First-principles data

Calculations on In2SiBi2 (C2/m) with GGA-PBEsol yield an average nearest-neighbor distance at the 9-coordinate Si site of 3.108 angstrom.